First-principles data

Within r2SCAN with HSE06 band edges, CuGa₂/Ge(110) (remark: this method failed its lab check) is found to have an electron barrier height of 0.69 eV and a hole barrier height of -0.03 eV.
IrCo5Ag2 [Amm2] was studied in LDA, where its net magnetization equals 1.15 Bohr magnetons per atom.
Al on Mg's site in SrMg2As2 [P-3m1] was studied in DD-RSH-CAM (remark: further charges may be stable), where its ε(1+/0) − Ev equals 2.11 eV and its donor ionization energy (1+/0) equals 0.03 eV.
The 119Sn Mössbauer spectrum of SrMg5Sn2 [Immm] was studied in r2SCAN, where its isomer shift at Sn nuclei (CaSnO₃ or SnO₂ standard) equals 1.88 mm/s, its Sn Mössbauer ΔEQ equals 0.34 mm/s, its principal component of the electric field gradient at the tin site equals -3.94 ×10²¹ V/m² and its tin electric field gradient (EFG) asymmetry parameter equals 0.59.
Within r2SCAN+rVV10, La₆AsSe₃S₂ [C2/m] is found to have a ΔEf of -2.28 eV per atom.
Within r2SCAN with HSE06's shift, ITO glass (In:Sn = 50:50) (remark: a learned potential made the glass) is found to have a RI at 633 nm of 2.126.
A random alloy of Hf₂Si₀.₇₅Ga₀.₂₅ [I4/mcm] was studied in r2SCAN, where its average volume per atom equals 18.8 Å³/atom.
Rb₂Au₂P₂S₆ [C2/m] was studied in r2SCAN+rVV10, where its average volume per atom equals 24.9 Å³/atom.
Within r2SCAN+rVV10, KTl₂AsI₆ [R3] is found to have a ΔEf of -0.64 eV per atom.
KCuS [Pnma] was studied in r2SCAN+rVV10, where its bulk modulus B equals 20 GPa.
Within r2SCAN+rVV10, amorphous In65Sn25Ge10 oxide (remark: a learned potential made the glass) is found to have a mass density of 6.685 g/cm3, an elastic modulus (E) of 111.948 GPa, a mean coordination of the cations of 5.680, a mean bond length of 2.109 Å and a formation energy of -1.790 eV per atom.
Within r2SCAN, Pt₄Mn₃Fe [I4/mmm] (remark: not the ground state) is found to have a ΔEf of -0.58 eV per atom.
Sr₄As₂O [I4/mmm] was studied in r2SCAN+rVV10, where its calculated band gap equals 1.51 eV.
Within DD-RSH-CAM, tantalum on the zinc site in Zn₂TaN₃ [Cmc2₁] is found to have an ε(3+/2+) − Ev of 2.36 eV, an Ec − ε(3+/2+) of 1.69 eV, an ε(2+/1+) − Ev of 2.40 eV, an Ec − ε(2+/1+) of 1.65 eV, an ε(1+/0) − Ev of 3.44 eV and a donor ionization energy (1+/0) of 0.61 eV.
In₄Sn₃O₁₂ [P1̄] was studied in r2SCAN, where its ΔEf equals -1.82 eV per atom.
The 193Ir Mössbauer spectrum of TiIrZnAl [F4̄3m] was studied in r2SCAN, where its iridium isomer shift referenced to metallic iridium equals 1.19 mm/s and its Ir Mössbauer ΔEQ equals 0.00 mm/s.
Ti₆CoIn₂ [P6̄2m] was studied in r2SCAN, where its lattice parameter along the a axis equals 7.602 Å and its c-axis lattice parameter equals 3.152 Å.
Within SG4, YTeF [Cmcm] is found to have a mean electronic dielectric constant ε∞ of 6.734 and a n∞ (orientational average) of 2.595.
Within r2SCAN+rVV10 with HSE06 band edges, an antimony substitutional on tellurium in monoclinic diarsenic tritelluride (Wyckoff position 4i (0.28, 0, 0.34), at the chemical potential limit that most favours the defect) (remark: further charges may be stable) is found to have a formation energy (EF = Eg/2) of 0.78 eV.
SrMn₂Sb₂(202̄1) surface [P3̄m1] (outermost layer a half layer of Sr, subsurface Mn, from the bulk band edges) was studied in HSE06, where its E_vac − E_VBM equals 3.53 eV.
BaRuO₄ [I4₁/amd] was studied in OFR2, where its average volume per atom equals 18.4 Å³/atom.
TaAu₄Zn₅ [P4/mmm] was studied in r2SCAN, where its ωp equals 6.30 eV, its Fermi-surface rms average of vF equals 9.19 ×10⁵ m/s, its λ × ρ0 equals 11.9 ×10⁻¹⁶ Ω m², its smallest principal plasma frequency equals 5.70 eV, its Drude plasma energy (maximum over directions) equals 6.58 eV and its product of resistivity and electron mean free path along the most favourable axis equals 11.0 ×10⁻¹⁶ Ω m².
Cs2LiTbCl6 [Fm-3m] was studied in r2SCAN+rVV10 shifted to the HSE06 gap (remark: 4f levels left out), where its n(0) equals 1.72, its ion-clamped dielectric constant equals 2.97, its real part of the complex refractive index at 589 nm equals 1.75, its reciprocal dispersive power equals 45, its threshold energy for direct absorption of 1 per micrometer equals 6.53 eV and its calculated optical absorption onset relative to Eg equals 0.16 eV.
Within r2SCAN, Fe₄Ni₅Pt₄ [I4/m] is found to have a Fe-site μ_spin magnitude (incl. SOC) of 3.26 μ_B, a Ni-site μ_spin magnitude (incl. SOC) of 0.83 μ_B, a Pt-site μ_spin magnitude (incl. SOC) of 0.36 μ_B and a net spin magnetic moment including spin–orbit interaction of 17.84 μB per formula unit.
The 99Ru Mössbauer spectrum of LaRuRh₂Ga₄ [R3̄m] was studied in r2SCAN, where its ruthenium isomer shift referenced to metallic ruthenium equals -0.66 mm/s, its Ru quadrupole interaction eQV_zz equals -0.23 mm/s, its principal component of the electric field gradient at the ruthenium site equals -3.00 ×10²¹ V/m² and its ruthenium electric field gradient (EFG) asymmetry parameter equals 0.00.
ScCo₂Ga₃ [Cmcm] was studied in r2SCAN, where its bulk modulus B equals 115 GPa.
Within HSE06+BSE, CaO [Pm-3m] (at 4 GPa) is found to have a binding energy of the lowest Q = 0 exciton of 0.372 eV, a lowest bright exciton energy of 4.435 eV and a real part of the complex refractive index at 589 nm with excitonic effects of 2.159. In the lab, CaO (Fm-3m) at ambient pressure shows a refractive index of 1.838 (free lime in clinker).
Within r2SCAN+rVV10, Cs₃SrCd₂Cl₉ [P3̄m1] is found to have an average electron effective mass of 0.40 m0.
Li₂Ni₂₃O₂₄ [P2/m] was studied in r2SCANh (remark: the magnetic order is undecided), where its maximum local magnetic moment equals 1.66 μ_B, its μ_0M_s equals 0.05 T and its energy by which FM order is favored over the best competing order equals -114 meV per magnetic atom.
Within r2SCAN+rVV10, NaHF₂(011̄2) covered by tetragonal ZrO₂(001) is found to have a work of interfacial separation of 0.669 J/m², a shortest interatomic distance across the interface of 2.22 Å and an interface dipole potential step ΔV of 2.48 eV.
YWN3 [R3c] was studied in DD-RSH-CAM with spin-orbit coupling, where its calculated band gap equals 2.26 eV.
Within r2SCAN, PtSe [P4₂/m] is found to have an elastic constant C11 of 191 GPa, an elastic constant C12 of 101 GPa, an elastic constant C13 of 96.7 GPa, an elastic constant C33 of 218 GPa, an elastic constant C44 of 31.6 GPa and an elastic constant C66 of 46.8 GPa.